Calculated properties

Crystal; Space group; Theory; Remark; Result
YRhBi2; P4/nmm; r2SCAN+SOC; -; "conventional cell volume 197.7 Å³; number of atoms in the cell 8"
Ga6AlAsSb6; Imm2; GAM; -; "conventional cell volume (28 atoms) 850.5 Å³; volume per atom 30.37 Å³"
Ga4TeSe3; P-3m1; rev-vdW-DF2; -; "conventional cell volume 422.6 Å³; number of formula units Z 2"
CaSrBaS3; C2/m; DFT-PBEsol; -; conventional cell volume (24 atoms) 644.0 Å³
Eu2HfZrP4; P2/m; MACE-MPA-0 (machine-learned potential); not the ground state; "conventional cell volume 173.5 Å³; number of formula units Z 1"
Ga2ZnSiAs2P2; Fmm2; DFT-PBEsol; -; "conventional cell volume 660.4 Å³; number of formula units Z 4"
Fe3Nb; R-3m; DFT-r2SCAN; -; "conventional cell volume (hexagonal axes, Z = 9) 478.8 Å³; volume per atom 13.30 Å³"
VRuAl2O6; P6_3/mmc; r2SCAN+U; -; conventional cell volume (20 atoms) 197.2 Å³